Calculations on chalcopyrite magnesium silicon arsenide with hybrid DFT (HSE06) yield a conventional cell volume of 374.4 Å³ and a number of formula units Z of 4. With GFN1-xTB (tight binding), we obtain for In5P2As3 in R3m a volume of the conventional unit cell (hexagonal axes) of 822.1 Å³ and a number of formula units Z of 3. Calculations on LaBi4Fe5O15 in P1, no. 1 with r2SCAN+U yield a cell volume of 621.5 Å³ and a number of formula units Z of 2. With PET-MAD-S 1.6 (machine-learned potential), we obtain for BeZn3Se4 in P-43m, no. 215 a cell volume (Z = 1) of 169.8 Å³. With MS1, we obtain for ZrNbC2 in P-3m1 a unit cell volume of 144.7 Å³, a number of formula units Z of 3 and a volume per atom of 12.06 Å³. With DFT (PBEsol), we obtain for NbMo in Cmmm, no. 65 a cell volume V (Z = 2) of 65.53 Å³. With DFT (r2SCAN), we obtain for Cr2TiTe4 in C2/m, no. 12 a unit cell volume of 355.6 Å³ and a number of formula units Z of 2. With PET-MAD-S 1.6 (machine-learned potential), we obtain for Nb2Si in I4/mcm, no. 140 a unit-cell volume (12 atoms) of 196.3 Å³ and a volume per atom of 16.36 Å³. With GFN1-xTB (tight binding), we obtain for HfSi3C2Ge2 in P3m1, no. 156 a volume of the conventional unit cell of 133.0 Å³ and a number of formula units Z of 1. Calculations on V9Cr4 in R-3m with DFT (PBEsol) yield a unit cell volume (hexagonal axes, 39 atoms) of 496.6 Å³. Calculations on Rb2SiH6 in Fm-3m, no. 225 with DFT (r2SCAN) yield a volume of the unit cell (36 atoms) of 532.3 Å³. With rMS-RPBEl, we obtain for Zr3Hf2TiGe2Si in Amm2, no. 38 a unit cell volume (18 atoms) of 343.6 Å³. Calculations on TiTaRu2Ga4 in P4mm, no. 99 with PET-OMat-S (machine-learned potential) yield a unit cell volume of 128.5 Å³ and a number of formula units Z of 1. With vdW-DF2, we obtain for BaY2Ag3 in P4/mmm a unit-cell volume of 170.6 Å³ and a number of atoms in the cell of 6. With DFT (r2SCAN), we obtain for SrIr2As2 in I4/mmm, no. 139 a cell volume of 201.6 Å³ and a number of atoms in the cell of 10. Calculations on TiNbRu4Al2 in P4/mmm, no. 123 with DFT (r2SCAN) yield a volume of the unit cell of 113.7 Å³ and a number of atoms in the cell of 8.